Computed values

formula & symmetry & functional & conventional cell volume (12 atoms) [Å³] \\
\hline
Mo1 Nb1 S8 Ti2 & P$\bar{6}$m2 & GFN1-xTB (tight binding) & 202.7 \\